## LiNi4Cd8 (I4/mmm)
DFT-r2SCAN results
net magnetization: 0.00 μB per atom